Calculated properties

[r2SCAN+U shifted to the HSE06 gap] RaCrF6 (C2/m): static index of refraction (electronic only) = 1.62, high-frequency relative permittivity = 2.64, refractive index n (λ = 589 nm) = 1.65, static electronic birefringence = 0.070, optical anisotropy Δn (589 nm) = 0.079, Abbe no. = 33